Computed values

Crystal & Symmetry & System & Method & Plasma energy in r2SCAN, with any correction for spin-orbit coupling [eV] \\
\hline
Pt4Se4Te & No. 164 & spin-orbit: if heavy & the bands' velocities (r2SCAN, with PBEsol's spin-orbit correction) & 3.83 \\